Calculated properties

Crystal	Symmetry	Case	Method	Remark	Result
ordered Mg0.2Cd0.2Hg0.6S	R3m, No. 160	biaxially strained by -3% in the (10-10) plane	r²SCAN	-	unit-cell edge length a 4.232 Å; cell length c 49.11 Å; crystallographic density D_x 6.084 g cm⁻³; mean nearest-neighbour distance 2.498 Å; shortest Mg–neighbor distance in the first coordination shell 2.424 Å; maximum first-shell bond length around magnesium 2.492 Å
manganese carbonate (MnCO3)	Pnma, No. 62	-	r²SCAN+U	-	hole effective mass along b 1.7 m₀; effective mass of holes in the c direction 2.0 m₀; a-axis hole mass m_h,a 5.7 m₀
vanadium nickel boride (VNiB3)	Cmcm, No. 63	-	r²SCAN + spin-orbit coupling	-	V orbital moment for magnetization along the b axis 0.000 Bohr magnetons; Ni orbital moment for magnetization along the b axis 0.003 Bohr magnetons; V orbital moment for magnetization along the a axis -0.002 Bohr magnetons; Ni orbital moment for magnetization along the a axis 0.006 Bohr magnetons
tetragonal TlSe	I4/mcm	-	r²SCAN+rVV10	-	elongation of the Wulff shape 1.51; flatness of the crystal's equilibrium form 1; area fraction of the dominant facet family in the Wulff shape 40 %; average surface energy of the equilibrium crystal shape 0.38 J/m2; formation energy at a particle size of 5 nm -0.285 eV atom⁻¹; Wulff crystal sphericity 0.94
TmCoSi2	Cmcm	-	r²SCAN	-	K_0 139 GPa
NiPt	P2/m	-	r²SCAN	-	Ni 3d projected DOS at the Fermi level (states/eV per Ni atom) 0.71; Pt 5d projected DOS at the Fermi level (states/eV per Pt atom) 0.47
MnUF6·3H2O	C2/c, No. 15	-	r²SCAN+U	-	electric field gradient V_zz at Mn 2.15 ×10²¹ V/m²; EFG asymmetry parameter η at the Mn site 0.23; magnitude of the Mn quadrupole coupling constant 17.2 MHz; max. NQR freq. (Mn) 5.10 MHz
iridium(001) on top of scandium phosphate (100)	-	-	r²SCAN+rVV10	this method failed a lab check: a work of adhesion's change between two substrates	separation work 1.06 J/m2; adhesion work (no more than twice the surface energy of the metal) 1.06 J/m2; wetting angle 135 degrees
Li2Tl2PuS4	C2/m	-	r²SCAN	-	E_hull 27 meV atom⁻¹; cohesive energy 3.75 eV atom⁻¹; crystallographic density D_x 6.30 g cm⁻³; DFT+SOC formation energy -1.238 eV atom⁻¹
lithium manganese indium bromide (LiMnIn2Br5)	Cmc2_1, No. 36	-	r²SCAN+U+rVV10	-	E_hull 30 meV atom⁻¹; crystallographic density D_x 4.45 g cm⁻³
Ag3CdFe3F14	R-3m	-	r²SCAN	-	magnetisation with non-collinear order allowed 0.00 T; m_net per magnetic atom (spins free to rotate) 0.00 Bohr magnetons
pseudocubic Si3P4	P-43m, No. 215	biaxially strained by +1.5% in the (110) plane	MACE-MPA-0+D3(BJ) (machine-learned potential)	-	strain energy per atom 4.169 meV atom⁻¹; half-trace of the in-plane stress tensor (compression negative) 2.392 GPa